{"compound": "SrRu2Ge2", "space_group": "I4/mmm, tetragonal", "method": "PBEsol+DMFT", "Sommerfeld coefficient γ [mJ/(mol K²)]": 5.340}
{"compound": "NbZn2Al", "space_group": "P4/mmm, tetragonal", "method": "PBEsol+DMFT", "Sommerfeld coefficient γ [mJ/(mol K²)]": 2.396}
{"compound": "CoNiP", "space_group": "P4/nmm", "method": "PBEsol+DMFT", "Sommerfeld coefficient γ [mJ/(mol K²)]": 1.461}
{"compound": "PdPtGe2", "space_group": "Pmn21, orthorhombic", "method": "PBEsol+DMFT", "Sommerfeld coefficient γ [mJ/(mol K²)]": 2.396}
{"compound": "IrCo2", "space_group": "P-6m2, hexagonal", "method": "PBEsol+DMFT", "remark": "not the ground state", "Sommerfeld coefficient γ [mJ/(mol K²)]": 38.70}
{"compound": "Ir6NiGa5", "system": "thin (001)-oriented layer, t_film ≈ 13 Å, surface ∥ parent {110}_cubic, outermost Ga → In", "method": "PBEsol+DMFT", "Sommerfeld coefficient γ [mJ/(mol K²)]": 23.14}
{"compound": "Nb2Pd", "space_group": "I4/mcm, tetragonal", "method": "PBEsol+DMFT", "Sommerfeld coefficient γ [mJ/(mol K²)]": 10.386}
{"compound": "HfVS4", "space_group": "P-3m1, trigonal", "method": "PBEsol+DMFT", "Sommerfeld coefficient γ [mJ/(mol K²)]": 33.636}